Computed values

[r2SCAN] Y2Pd3Au4 in C2/m: Im ε_inter at ħω = 3 eV = 13, Im ε_inter at ħω = 5 eV = 7.7
[r2SCAN] CaRh₄Sn₆ in I4̄2m: Im ε_inter at ħω = 0.5 eV = 21, Im ε_inter at ħω = 0.75 eV = 19, Im ε_inter at ħω = 1 eV = 14, Im ε_inter at ħω = 1.25 eV = 11, Im ε_inter at ħω = 1.5 eV = 12, Im ε_inter at ħω = 2 eV = 22
[r2SCAN] L10 PdPt: Im ε_inter at ħω = 3 eV = 11, Im ε_inter at ħω = 5 eV = 4.2
[r2SCAN] SrLaPtAu in Amm2: Im ε_inter at ħω = 0.5 eV = 47, Im ε_inter at ħω = 0.75 eV = 31, Im ε_inter at ħω = 1 eV = 24, Im ε_inter at ħω = 1.25 eV = 16, Im ε_inter at ħω = 1.5 eV = 11, Im ε_inter at ħω = 2 eV = 7.2
[r2SCAN] Ba₂GaSi in Amm2: Im ε_inter at ħω = 0.5 eV = 8.2, Im ε_inter at ħω = 0.75 eV = 9.2, Im ε_inter at ħω = 1 eV = 14, Im ε_inter at ħω = 1.25 eV = 12, Im ε_inter at ħω = 1.5 eV = 12, Im ε_inter at ħω = 2 eV = 12
[r2SCAN] Zr₁₀Ge₇ in P3̄1m: Im ε_inter at ħω = 0.5 eV = 70, Im ε_inter at ħω = 0.75 eV = 28, Im ε_inter at ħω = 1 eV = 24, Im ε_inter at ħω = 1.25 eV = 22, Im ε_inter at ħω = 1.5 eV = 19, Im ε_inter at ħω = 2 eV = 17
[r2SCAN] LaPd₂Cu in R3̄m: Im ε_inter at ħω = 3 eV = 11, Im ε_inter at ħω = 5 eV = 6.2
[r²SCAN+rVV10] Ba₂Cu₃AgSb₄ in P4̄m2: Im ε_inter at ħω = 0.5 eV = 39, Im ε_inter at ħω = 0.75 eV = 21, Im ε_inter at ħω = 1 eV = 12, Im ε_inter at ħω = 1.25 eV = 6.6, Im ε_inter at ħω = 1.5 eV = 5.1, Im ε_inter at ħω = 2 eV = 8.2
[r²SCAN+rVV10] Sr₂Y₂Bi₂P in I4/mmm: Im ε_inter at ħω = 3 eV = 10, Im ε_inter at ħω = 5 eV = 6.0
[r2SCAN] MgHf4S8 in C2/m: Im ε_inter at ħω = 0.5 eV = 2.1, Im ε_inter at ħω = 0.75 eV = 0.62, Im ε_inter at ħω = 1 eV = 0.48, Im ε_inter at ħω = 1.25 eV = 0.24, Im ε_inter at ħω = 1.5 eV = 0.09, Im ε_inter at ħω = 2 eV = 0.16
[r2SCAN] Nb₂MnFe₃ in P6₃/mmc: Im ε_inter at ħω = 3 eV = 18, Im ε_inter at ħω = 5 eV = 11
[r2SCAN] Sr₃Ga₂Ge₂ in Immm: Im ε_inter at ħω = 0.5 eV = 3.3, Im ε_inter at ħω = 0.75 eV = 3.3, Im ε_inter at ħω = 1 eV = 10, Im ε_inter at ħω = 1.25 eV = 12, Im ε_inter at ħω = 1.5 eV = 11, Im ε_inter at ħω = 2 eV = 14